First-principles data

[PBEsol] Ga₄AsP₃ in P4̄3m, #215: unit-cell volume (8 atoms) = 165.5 Å³
[HSE06+D3(BJ)] HfSnSe₄ in P2/m, #10: unit-cell volume = 146.6 Å³, number of formula units Z = 1
[r²SCAN] LaZnSn in P6̄m2, #187: unit-cell volume (6 atoms) = 158.5 Å³
[PBEsol] La4Zn2Mg in R-3m: unit-cell volume (hexagonal axes, 21 atoms) = 588.9 Å³, volume per atom = 28.04 Å³